Calculated properties

Ca2NiTiO6 (R-3), at 300 K
functional: r2SCAN+U
wavenumber below which vibrational modes carry 50% of the heat current: 177 1/cm
wavenumber below which vibrational modes carry 90% of the heat current: 383 1/cm

tetragonal Rb3Ag2Br7 (rubidium silver bromide) (I4/mmm, tetragonal)
functional: r2SCAN+rVV10
Re(ε) at 633 nm: 0.05
imaginary part of the relative permittivity at 633 nm: 1.0

orthorhombic Ca-Ni-In compound CaNi2In3 (Cmcm, orthorhombic)
functional: r2SCAN
wavelength of the reflectance dip: 500 nm
dip reflectance: 49 %

rhombohedral SrPuBr6 (strontium plutonium bromide) (R-3, rhombohedral)
functional: HSE06
calculated bandgap energy: 2.1 eV

tetragonal EuIr2Ge2 (europium iridium germanide) (I4/mmm, tetragonal)
functional: r2SCAN
bulk modulus B_0: 125 GPa

tetragonal Ti-V-Ga compound Ti2VGa (P4/mmm, tetragonal)
functional: r2SCAN
average QTAIM atomic volume of Ti: 12.3 Å^3
average QTAIM atomic volume of V: 17.4 Å^3
average QTAIM atomic volume of Ga: 20.4 Å^3

La4Zr3O12 (P1), Zr on La's site, site 1a at 0.56 0.09 0.26
functional: HSE06
(+/0) donor level above the valence band: 4.88 eV
(+/0) donor level below the conduction band: 0.59 eV
(0/-) acceptor level above the valence band: 4.92 eV
(0/-) acceptor level below the conduction band: 0.56 eV

orthorhombic Ag2FeF5 (silver iron fluoride) (Immm, orthorhombic)
functional: r2SCAN+U
remark: without LO-TO splitting
top zone-centre optical mode: 507 1/cm

tetragonal Zr-Ti-In compound Zr2Ti2In (I4/mmm, tetragonal)
functional: r2SCAN
magnitude of the Ti quadrupole coupling constant: 0.832 MHz
position of the highest-frequency peak in the titanium NQR spectrum: 0.178 MHz
In-site V_zz: -14.4 ×10²¹ V/m²
electric field gradient asymmetry η at the indium nucleus: 0.00
magnitude of the In quadrupole coupling constant: 269 MHz
position of the highest-frequency peak in the indium NQR spectrum: 44.8 MHz

orthorhombic Na2Al2Si3O10·2H2O (Fdd2, orthorhombic)
functional: r2SCAN
remark: signs depend on the cell's orientation
electronic term of the EO tensor element r13: 0.14 pm/V
electronic term of the EO tensor element r23: -0.11 pm/V
electronic term of the EO tensor element r51: 0.14 pm/V
electronic term of the EO tensor element r42: -0.11 pm/V
electronic term of the EO tensor element r33: -0.04 pm/V

rhombohedral F6 Fe1 Hg3 O2 (R-3m, rhombohedral)
functional: r2SCAN+U+rVV10
local magnetic moment on Hg: 0.03 μB
local magnetic moment on Fe: 4.05 μB
local magnetic moment on O: 0.35 μB
local magnetic moment on F: 0.08 μB

BaErFe4O7 (C2)
functional: r2SCAN+U
Fe–O nearest-neighbor distance: 1.89 Å
Er–O nearest-neighbor distance: 2.21 Å
Ba–O nearest-neighbor distance: 2.75 Å

tetragonal Mg2Rh5CuSi2 (magnesium rhodium copper silicide) (P4/mbm, tetragonal)
functional: r2SCAN
imaginary part of the dielectric constant due to interband transitions at 3 eV: 11
imaginary part of the dielectric constant due to interband transitions at 5 eV: 6.8

orthorhombic Tm-Ir compound Tm3Ir (010) (Pnma, orthorhombic), terminated by Tm over TmIr
functional: r2SCAN
electron work function: 2.9 eV

rhombohedral YbHgO2 (ytterbium mercury oxide) (R-3m, rhombohedral)
functional: r2SCAN
O-site V_zz: 7.93 ×10²¹ V/m²
electric field gradient asymmetry η at the oxygen nucleus: 0.01
magnitude of the O quadrupole coupling constant: 4.91 MHz
position of the highest-frequency peak in the oxygen NQR spectrum: 1.47 MHz

tetragonal NaMg4V3O12 (sodium magnesium vanadium oxide) (I-42d, tetragonal)
functional: r2SCAN
ΔE_hull: 0.0 meV atom⁻¹
cohesive energy E_c: 5.60 eV atom⁻¹
density ρ: 3.41 g/cm^3